formula & space group & theory & result \\
\hline
TaFeP2 & Pnma & r2SCAN meta-GGA & formation energy relative to the convex hull 93 meV/atom; energy of cohesion 5.49 eV atom⁻¹; DOS at EF 0.41 per eV per atom; bare electronic specific heat coefficient γ 3.84 mJ/(mol K²); ρ_calc 8.95 g/cm³; ΔHf (incl. SOC) -0.642 eV atom⁻¹ \\
Ca2Ru3CuGe4 & P-4m2 & r2SCAN meta-GGA & formation energy relative to the convex hull 40 meV/atom; energy of cohesion 4.73 eV atom⁻¹; DOS at EF 0.56 per eV per atom; bare electronic specific heat coefficient γ 13.1 mJ/(mol K²); ρ_calc 6.85 g/cm³ \\
Y6CuAl2 & P42/mnm & r2SCAN meta-GGA & formation energy relative to the convex hull 45 meV/atom; energy of cohesion 4.21 eV atom⁻¹; DOS at EF 0.91 per eV per atom; bare electronic specific heat coefficient γ 19.35 mJ/(mol K²); ρ_calc 4.57 g/cm³ \\
Nb₂Co₂Al & P4/mbm, tetragonal & r2SCAN meta-GGA & formation energy relative to the convex hull 154 meV/atom; energy of cohesion 5.39 eV atom⁻¹; DOS at EF 0.48 per eV per atom; bare electronic specific heat coefficient γ 5.70 mJ/(mol K²); ρ_calc 7.57 g/cm³ \\